DFT results

## Cu2MoS4 (space group P-42m), Cl on S's site, in the growth that favours it most
r2SCAN+rVV10 with HSE06 band edges results
E_form (E_F at midgap): 1.09 eV

## (110)-oriented Ba2FeNi2N2 surface (space group Cmce), BaNi termination above N
r2SCAN results
local moment on the nickel atoms nearest the surface: 0.63 Bohr magnetons
local moment on the iron atoms nearest the surface: 2.31 Bohr magnetons

## Pt8ZnB2 (space group C2/m)
r2SCAN results
reflectivity for light of wavelength 450 nm: 50 %
reflectivity for light of wavelength 550 nm: 57 %
reflectivity for light of wavelength 633 nm: 60 %
reflectivity for light of wavelength 650 nm: 61 %

## Nb2Co5ZnB2 (space group P4/mbm)
r2SCAN results
zz component of the Nb electric-field-gradient tensor in its principal axis system: 5.19 ×10²¹ V/m²
Nb quadrupolar asymmetry parameter η_Q: 0.32
magnitude of the Nb quadrupole coupling constant: 40.2 MHz
highest-frequency Nb NQR line: 6.64 MHz
zz component of the Zn electric-field-gradient tensor in its principal axis system: 2.18 ×10²¹ V/m²
Zn quadrupolar asymmetry parameter η_Q: 0.00

## K2Mg5In3 (space group I4/mmm)
r2SCAN results
resistivity × MFP, worst axis: 336 ×10⁻¹⁶ Ω m²

## rhombohedral AgScO2(01-12)/cubic LiF(100)
r2SCAN+rVV10 results
work per unit area to separate the interface into two free surfaces: 0.58 J/m^2
d_min (film–substrate): 1.94 Å
dipole potential step across the interface: 1.16 eV

## (110)-oriented MgAgP surface (space group F-43m), slab thickness = 8.6 Å
r2SCAN results
VBM depth below vacuum: 4.15 eV

## SrAu2Ga2 (space group Fddd)
HSEsol results
density of states within about 0.2 eV of the Fermi energy: 0.406 states/eV per atom

## (111)-oriented Pd3In7 surface (space group Im-3m), In termination above Pd3In3
r2SCAN results
In surface-atom displacement along the outward normal, referenced to the slab center: -0.36 Å

## YCoP2 (space group I-4m2)
PBEsol results
lowest zone-center optical phonon frequency (negative if imaginary): 169.1 cm-1

## (110)-oriented ZnBeSe2 surface (space group I-42d)
r2SCAN+rVV10 results
surface energy: 0.62 J/m^2

## Sc4O4Se3 (space group Amm2)
HSE06 + spin-orbit coupling results
intrinsic a-axis conductivity normalised by the relaxation time τ at 900 K: 0.017 ×10¹⁸ per Ω m s

## Cu2FeS3 (space group Cc)
r2SCAN results
incompressibility: 84 GPa

## Gd3AlO6 (space group Cmc21)
r2SCAN results
remark: the magnetic order is undecided
net magnetic moment μ: 0.00 μB per atom

## Na3MoO4Cl (space group P4/nmm)
r2SCAN results
formation energy relative to the convex hull: 1 meV per atom
cohesive energy per atom: 4.60 eV per atom
mass per unit volume: 2.98 g/cc

## ordered BeCd0.5Zn0.5O2 (space group P3m1)
PBEsol results
VRH shear modulus G: 43.40 GPa
Hill-averaged Young's modulus: 118.5 GPa
elastic constant C11: 189.0 GPa
elastic constant C12: 96.56 GPa
elastic constant C13: 105.9 GPa

## Cs2Ta3Cl9 (space group C2/m)
r2SCAN+rVV10 results
d_NN(Ta–Cl): 2.46 Å
d_NN(Cs–Cl): 3.33 Å

## NaBaFe2F9 (space group P21/c)
r2SCAN+U results
46 component of the elastic stiffness tensor in Voigt notation: 2.5 GPa

## Sr2YAlCr2O7 (space group Ima2)
r2SCAN+U shifted to the HSE06 gap results
static refractive index n(0): 2.04
high-frequency dielectric constant ε_∞: 4.16
real refractive index (589 nm): 2.13
Δn (long-wavelength limit): 0.108
birefringence at 589 nm: 0.182
Abbe no.: 14

## β-CdP2, selenium-for-phosphorus substitution, crystallographic site 8b, atomic coordinates (0.02, 0.02, 0.63)
r2SCAN with HSE06 band edges results
remark: further charges may be stable
ZPL position for hole capture by a center of charge -1: 1.57 eV
reorganization energy for hole capture by the q = -1 defect: 0.57 eV
average phonon energy for hole capture in charge state -1: 13 meV
Huang–Rhys factor (lower bound) for hole capture in the -1 charge state: 45.3
classical activation energy for non-radiative capture of a hole by the defect with charge -1: 0.44 eV
E_em (radiative h⁺ capture, initial charge -1): 1.00 eV

## BaAg2CuF6 (space group P21/c)
r2SCAN results
ΔE_f: -2.21 eV per atom

## Hf3Au2Al4 (space group C2/m)
r2SCAN results
plasma frequency: 3.57 eV
root mean square (RMS) electron velocity on the Fermi surface: 4.63 ×10⁵ m/s
ρ·λ: 19.1 ×10⁻¹⁶ Ω m²
lowest plasma frequency ω_p: 2.76 eV
highest plasma frequency ω_p in any direction: 4.62 eV
electrical resistivity times electron mean free path (ρ·λ) for transport along the best axis: 13.1 ×10⁻¹⁶ Ω m²

## (100)-oriented AlZrTaO6 surface (space group P42nm), slab thickness = 9.3 Å
MS0 results
VBM depth below vacuum: 7.90 eV

## Rb2PbHfTe4 (space group P2/m)
r2SCAN+rVV10 results
electron band mass: 0.51 m₀

## PbMnIn2Br6 (space group P21/c)
r2SCAN+U+rVV10 results
formation energy relative to the convex hull: 40 meV per atom
mass per unit volume: 5.14 g/cc
E_form (SOC): -0.922 eV per atom

## CaYGa2Al2 (space group P-3m1)
r2SCAN results
average interband contribution to Im(ε) in the 800–2500 nm range: 23

## Sn2TaSe2 (space group Fmm2)
r2SCAN+rVV10 results
V/N: 23.9 Å³/atom

## Ti3Fe2In (space group P4/mmm)
r2SCAN results
net magnetic moment μ: 0.15 μB per atom

## FeVF6 (space group R-3)
r2SCAN+U results
Fe RMS displacement per axis at 0 K: 0.040 Å
V RMS displacement per axis at 0 K: 0.039 Å
F RMS displacement per axis at 0 K: 0.064 Å

## (011)-oriented LaIrSb3 surface (space group Pbcm)
r2SCAN results
E_vac − E_F: 3.81 eV

## K2PuHfS4 (space group P2/m)
r2SCAN results
magnitude of m_s(Pu) with SOC: 4.73 Bohr magnetons

## C8H6CuN8 (space group C2/c)
HSE06 results
max abs(m) in Cu atomic spheres: 0.75 Bohr magnetons